When CoPS (010) [No. 31] (film thickness 4.4 Å) is calculated with PBEsol+DMFT, the γ$_{el}$ is 8.553 mJ/(mol K²). When Eu2V2O7 [C2/m] is calculated with DFT-r2SCAN, the energy above hull (E$_{hull}$) is 35 meV/atom, the crystal binding energy relative to isolated atoms is 6.08 eV per atom, the D(E$_{F}$) is 0.32 per eV per atom, the unrenormalised electronic heat capacity coefficient is 8.2 mJ/(mol K²) and the volumetric mass density is 5.00 g/cm^3.